First-principles data

crystal, space group, method, result
MgHfZr4, P2_1/m, r2SCAN meta-GGA, PDOS(EF) of hafnium 5d orbitals per eV per atom of Hf 0.97; PDOS(EF) of zirconium 4d orbitals per eV per atom of Zr 1.11
MnNi6As, P4/mmm, r2SCAN meta-GGA, PDOS(EF) of manganese 3d orbitals per eV per atom of Mn 0.17; PDOS(EF) of nickel 3d orbitals per eV per atom of Ni 0.60; PDOS(EF) of arsenic 4s orbitals per eV per atom of As 0.025; PDOS(EF) of arsenic 4p orbitals per eV per atom of As 0.23
Pd4Ge3Si, Pm, r2SCAN meta-GGA, PDOS(EF) of palladium 4d orbitals per eV per atom of Pd 0.17; PDOS(EF) of germanium 4s orbitals per eV per atom of Ge 0.073; PDOS(EF) of germanium 4p orbitals per eV per atom of Ge 0.25; PDOS(EF) of silicon 3p orbitals per eV per atom of Si 0.24
CaIr2Ga5, Immm, r2SCAN meta-GGA, PDOS(EF) of calcium 3d orbitals per eV per atom of Ca 0.19; PDOS(EF) of iridium 5d orbitals per eV per atom of Ir 0.45; PDOS(EF) of gallium 4s orbitals per eV per atom of Ga 0.037; PDOS(EF) of gallium 4p orbitals per eV per atom of Ga 0.27
La7C3I10, P-1, r²SCAN+rVV10, PDOS(EF) of lanthanum 5d orbitals per eV per atom of La 0.45; PDOS(EF) of lanthanum 4f orbitals per eV per atom of La 0.054; PDOS(EF) of carbon 2p orbitals per eV per atom of C 0.006; PDOS(EF) of iodine 5p orbitals per eV per atom of I 0.038
Ba2CaCu2, P4/mbm, r2SCAN meta-GGA, PDOS(EF) of barium 5d orbitals per eV per atom of Ba 0.72; PDOS(EF) of calcium 3d orbitals per eV per atom of Ca 0.48; PDOS(EF) of copper 3d orbitals per eV per atom of Cu 0.038
CaGa2Al2, I4/mmm, r2SCAN meta-GGA, PDOS(EF) of calcium 3d orbitals per eV per atom of Ca 0.26; PDOS(EF) of gallium 4s orbitals per eV per atom of Ga 0.11; PDOS(EF) of gallium 4p orbitals per eV per atom of Ga 0.22; PDOS(EF) of aluminum 3p orbitals per eV per atom of Al 0.17
Zr2AuP, R-3m, r2SCAN meta-GGA, PDOS(EF) of zirconium 4d orbitals per eV per atom of Zr 0.63; PDOS(EF) of gold 5d orbitals per eV per atom of Au 0.095; PDOS(EF) of phosphorus 3p orbitals per eV per atom of P 0.041